Simulation summary

Compound  Space group  Functional  Result
monoclinic Sr$_{6}$Ir$_{3}$Zn$_{2}$Cd  Cm  LDA  cell volume (24 atoms) 726.5 Å³
orthorhombic AgCu$_{4}$Mg$_{3}$Zn  Fmm2  GGA-PBEsol  cell volume (Z = 4) 524.2 Å³
tetragonal CsPbBr$_{3}$ (cesium lead bromide)  I4/mcm  GGA-PBEsol  cell volume (20 atoms) 784.3 Å³
UPd5Al2  I4/mmm  r²SCAN  cell volume (16 atoms) 257.8 Å³
thorite (thorium silicate)  -  GGA-PBEsol  cell volume (24 atoms) 321.0 Å³
Sc3HfZr2Ir6  C2/m  HSE06  cell volume 409.2 Å³; number of atoms in the cell 24
Zn5In2S8  I-4m2  PET-OMAD-S (machine-learned potential)  cell volume (30 atoms) 634.0 Å³
LuY2Fe9  R-3m  SevenNet-0 (machine-learned potential)  cell volume (hexagonal axes, 36 atoms) 543.1 Å³; volume per atom 15.09 Å³
trigonal InGa$_{3}$N$_{3}$Sb  P3m1  LDA  cell volume 128.7 Å³; number of formula units Z 1; volume per atom 16.08 Å³
tetragonal LaPtSn$_{3}$  I4mm  HSE06  cell volume (10 atoms) 256.0 Å³
hexagonal YNb$_{3}$O$_{6}$  P$\bar{6}$2m  GGA-PBE  cell volume 129.6 Å³; number of atoms in the cell 10; volume per atom 12.96 Å³
hexagonal Co$_{6}$TaGeSi  P$\bar{6}$  PW91  cell volume 107.6 Å³; number of formula units Z 1
Br4 Fr2 I1 Sb1  I4mm  r²SCAN  cell volume (16 atoms) 724.8 Å³
tetragonal tin monoxide  -  r2SCAN+rVV10  cell volume 68.64 Å³; number of formula units Z 2; volume per atom 17.16 Å³
LiScS2  R-3m  HSE06  cell volume (hexagonal axes, Z = 3) 213.4 Å³
cubic RaSnO$_{3}$  Pm$\bar{3}$m  r2SCAN+rVV10  cell volume (Z = 1) 72.35 Å³